Calculated properties

orthorhombic CaNi5Al7 intermetallic in Imm2; r²SCAN; single-crystal elastic constant C44 71.8 GPa; single-crystal elastic constant C55 61.8 GPa; single-crystal elastic constant C66 71.3 GPa
rhombohedral strontium tantalum oxide (Sr3Ta2O8) in R-3m; r²SCAN (remark: elastically unstable); single-crystal elastic constant C11 109 GPa; single-crystal elastic constant C12 48.1 GPa; single-crystal elastic constant C13 72.7 GPa; single-crystal elastic constant C33 224 GPa; single-crystal elastic constant C44 -4.8 GPa; single-crystal elastic constant C14 -0.6 GPa
defect chalcopyrite HgIn2Se4; r2SCAN+rVV10; single-crystal elastic constant C16 0.5 GPa
tetragonal HfTa2Ga4 intermetallic in I4/mmm; r²SCAN; single-crystal elastic constant C11 252 GPa; single-crystal elastic constant C12 129 GPa; single-crystal elastic constant C13 84.5 GPa; single-crystal elastic constant C33 293 GPa; single-crystal elastic constant C44 72.9 GPa; single-crystal elastic constant C66 146 GPa
monoclinic KPrSiSe4 in P2_1; r2SCAN+rVV10 and r2SCAN; single-crystal elastic constant C11 58.3 GPa; single-crystal elastic constant C12 15.1 GPa; single-crystal elastic constant C13 13.6 GPa; single-crystal elastic constant C22 54.9 GPa; single-crystal elastic constant C23 10.3 GPa; single-crystal elastic constant C33 37.1 GPa
orthorhombic Pt6AuZn5 intermetallic in Immm; r²SCAN; single-crystal elastic constant C11 261 GPa; single-crystal elastic constant C12 173 GPa; single-crystal elastic constant C13 170 GPa; single-crystal elastic constant C22 233 GPa; single-crystal elastic constant C23 173 GPa; single-crystal elastic constant C33 259 GPa
monoclinic Ti4Ni2In5 intermetallic in P2/m; r²SCAN; single-crystal elastic constant C44 66.0 GPa; single-crystal elastic constant C55 57.8 GPa; single-crystal elastic constant C66 72.7 GPa; single-crystal elastic constant C15 -12.2 GPa; single-crystal elastic constant C25 2.2 GPa; single-crystal elastic constant C35 5.5 GPa
SrYAgF6 in P-31c; r²SCAN; single-crystal elastic constant C11 77.7 GPa; single-crystal elastic constant C12 56.1 GPa; single-crystal elastic constant C13 47.5 GPa; single-crystal elastic constant C33 48.9 GPa; single-crystal elastic constant C44 27.9 GPa; single-crystal elastic constant C15 2.6 GPa
SmCrTeO6 in P-31c; r2SCAN+U; single-crystal elastic constant C11 289 GPa; single-crystal elastic constant C12 131 GPa; single-crystal elastic constant C13 106 GPa; single-crystal elastic constant C33 197 GPa; single-crystal elastic constant C44 83.5 GPa; single-crystal elastic constant C15 27.0 GPa
monoclinic RbTa(PO4)2 in C2/m; r²SCAN; single-crystal elastic constant C46 -16.1 GPa
trigonal ordered Ba0.5Ca0.5AuSn in P-3m1; r²SCAN; single-crystal elastic constant C11 128 GPa; single-crystal elastic constant C12 44.7 GPa; single-crystal elastic constant C13 25.4 GPa; single-crystal elastic constant C33 74.8 GPa; single-crystal elastic constant C44 25.7 GPa; single-crystal elastic constant C14 4.9 GPa
Ga4B6O15 in R3; r²SCAN; single-crystal elastic constant C11 129 GPa; single-crystal elastic constant C12 47.3 GPa; single-crystal elastic constant C13 74.1 GPa; single-crystal elastic constant C33 339 GPa; single-crystal elastic constant C44 74.8 GPa; single-crystal elastic constant C14 -13.4 GPa
monoclinic NiPt intermetallic in P2/m; r²SCAN; single-crystal elastic constant C46 24.8 GPa
monoclinic HfZrTiNi3PdAs4 in Pm; r²SCAN; single-crystal elastic constant C46 -2.9 GPa
TiTeSe in P3m1; r2SCAN+rVV10; single-crystal elastic constant C11 95.9 GPa; single-crystal elastic constant C12 22.9 GPa; single-crystal elastic constant C13 12.3 GPa; single-crystal elastic constant C33 39.0 GPa; single-crystal elastic constant C44 12.9 GPa; single-crystal elastic constant C14 -4.3 GPa
Ca2MgAu2Ga3 in Cm; r²SCAN; single-crystal elastic constant C11 108 GPa; single-crystal elastic constant C12 48.6 GPa; single-crystal elastic constant C13 36.6 GPa; single-crystal elastic constant C22 124 GPa; single-crystal elastic constant C23 58.0 GPa; single-crystal elastic constant C33 92.1 GPa
monoclinic zinc cobalt tantalum oxide (Zn2CoTa2O8) in C2/c; r2SCAN+U; single-crystal elastic constant C44 72.6 GPa; single-crystal elastic constant C55 48.6 GPa; single-crystal elastic constant C66 31.3 GPa; single-crystal elastic constant C15 -3.2 GPa; single-crystal elastic constant C25 -0.3 GPa; single-crystal elastic constant C35 -0.6 GPa
cubic barium copper selenide (BaCu3Se3) in Pm-3n; r²SCAN; single-crystal elastic constant C11 78.8 GPa; single-crystal elastic constant C12 59.0 GPa; single-crystal elastic constant C44 5.7 GPa
orthorhombic Mg8Ir2Pd intermetallic in Immm; r²SCAN; single-crystal elastic constant C44 49.6 GPa; single-crystal elastic constant C55 38.9 GPa; single-crystal elastic constant C66 52.6 GPa
monoclinic Mg4IrAg intermetallic in C2/m; r²SCAN; single-crystal elastic constant C11 86.4 GPa; single-crystal elastic constant C12 50.3 GPa; single-crystal elastic constant C13 34.1 GPa; single-crystal elastic constant C22 138 GPa; single-crystal elastic constant C23 61.9 GPa; single-crystal elastic constant C33 106 GPa
monoclinic BaAg(SO4)2 in C2/m; r²SCAN; single-crystal elastic constant C46 5.1 GPa
tetragonal Mn2Ni9Bi intermetallic in P4/mmm; r²SCAN; single-crystal elastic constant C11 250 GPa; single-crystal elastic constant C12 136 GPa; single-crystal elastic constant C13 136 GPa; single-crystal elastic constant C33 231 GPa; single-crystal elastic constant C44 97.7 GPa; single-crystal elastic constant C66 112 GPa
VMo2Al in Ama2; r²SCAN; single-crystal elastic constant C44 143 GPa; single-crystal elastic constant C55 95.7 GPa; single-crystal elastic constant C66 98.4 GPa
tetragonal InGeWO6 in P4_2nm; r2SCAN+U; single-crystal elastic constant C11 313 GPa; single-crystal elastic constant C12 197 GPa; single-crystal elastic constant C13 168 GPa; single-crystal elastic constant C33 448 GPa; single-crystal elastic constant C44 108 GPa; single-crystal elastic constant C66 209 GPa
hexagonal BaTiSi3O9 in P-6c2; r²SCAN; single-crystal elastic constant C11 196 GPa; single-crystal elastic constant C12 69.3 GPa; single-crystal elastic constant C13 84.0 GPa; single-crystal elastic constant C33 223 GPa; single-crystal elastic constant C44 59.4 GPa
orthorhombic ordered Hf0.5Zr0.5Ni in Amm2; r²SCAN; single-crystal elastic constant C44 7.6 GPa; single-crystal elastic constant C55 94.4 GPa; single-crystal elastic constant C66 80.0 GPa
Cu2UO2(PO4)2 in C2/m; r²SCAN; single-crystal elastic constant C46 -18.7 GPa
tetragonal CaAu6Ga intermetallic in P4/mmm; r²SCAN (remark: elastically unstable); single-crystal elastic constant C11 104 GPa; single-crystal elastic constant C12 109 GPa; single-crystal elastic constant C13 92.6 GPa; single-crystal elastic constant C33 136 GPa; single-crystal elastic constant C44 31.7 GPa; single-crystal elastic constant C66 32.3 GPa
tetragonal lanthanum magnesium nickel arsenide (La2MgNi3As4) in P-4m2; r²SCAN; single-crystal elastic constant C11 162 GPa; single-crystal elastic constant C12 68.8 GPa; single-crystal elastic constant C13 73.9 GPa; single-crystal elastic constant C33 149 GPa; single-crystal elastic constant C44 60.3 GPa; single-crystal elastic constant C66 41.1 GPa
monoclinic platinum indium fluoride (PtInF6) in C2/m; r2SCAN+rVV10 (remark: elastically unstable); single-crystal elastic constant C11 141 GPa; single-crystal elastic constant C12 5.1 GPa; single-crystal elastic constant C13 92.7 GPa; single-crystal elastic constant C22 47.1 GPa; single-crystal elastic constant C23 11.3 GPa; single-crystal elastic constant C33 116 GPa
YbBeF4 in P21/c; r²SCAN; single-crystal elastic constant C11 143 GPa; single-crystal elastic constant C12 42.1 GPa; single-crystal elastic constant C13 47.0 GPa; single-crystal elastic constant C22 148 GPa; single-crystal elastic constant C23 52.7 GPa; single-crystal elastic constant C33 133 GPa
trigonal Ti2Rh4Zn3 intermetallic in P-3m1; r²SCAN; single-crystal elastic constant C11 304 GPa; single-crystal elastic constant C12 161 GPa; single-crystal elastic constant C13 117 GPa; single-crystal elastic constant C33 311 GPa; single-crystal elastic constant C44 52.7 GPa; single-crystal elastic constant C14 36.3 GPa